Computed values

Crystal, Space group, Theory, Remark, Total spin moment [μB per formula unit]
KLiCrO4, "I222, orthorhombic", DFT (r2SCAN), -, 0.00
Ge11Si6, "R-3m, rhombohedral", hybrid DFT (HSE06), -, 0.00
MnCoNi4, "Pmmm, orthorhombic", MS-PBEl, -, 8.00
ScTi2As, "Cmcm, orthorhombic", r2SCAN+D3(BJ), another spin order may be lower, 1.52
RbAg3O2, I-4m2, DFT (r2SCAN), -, 0.00
Cs2MgBrCl3, "Pnma, orthorhombic", HSEsol, -, 0.00
MnAs2F12, P-1, LDA+U, other calculations of this phase find no net moment, 5.00
CsCeThTe6, "Amm2, orthorhombic", r2SCAN+rVV10, -, 0.50
KGeBr3, Imma, r2SCAN+rVV10, -, 0.00
Sr2IrRuFe2Sn4, "C222, orthorhombic", DFT (r2SCAN), another spin order may be lower, 5.67
Ti2CuAl3, "R-3m, rhombohedral", DFT (r2SCAN), -, 1.83
TaB4 (tantalum tetraboride), "Cmcm, orthorhombic", DFT (r2SCAN), -, 0.00